Simulation summary

r²SCAN run on PbLa3 [Pm-3m, No. 221] finished: heat of formation = -0.49 eV atom⁻¹
r²SCAN run on Ti8CN7 [Fm-3m, No. 225] finished: heat of formation = -1.84 eV atom⁻¹
r²SCAN run on iron tetraphosphide [C2221, No. 20] finished: heat of formation = -0.33 eV atom⁻¹
r2SCAN+U run on BaYMn2O5 [P4/mmm] finished: heat of formation = -2.84 eV atom⁻¹
RPBE run on zinc-blende copper monochloride [F-43m, No. 216] finished: heat of formation = -0.35 eV atom⁻¹ [experiment: formation enthalpy -138 kJ/mol (298 K)]
r²SCAN run on Au9Sr2Ba [R-3m, No. 166] finished: heat of formation = -0.58 eV atom⁻¹
r2SCAN+rVV10 run on Pb4SeCl6 [Cm, No. 8] finished: heat of formation = -1.29 eV atom⁻¹
r2SCAN+rVV10 run on Cs2CeNi3S6 [Fmmm] finished: heat of formation = -1.20 eV atom⁻¹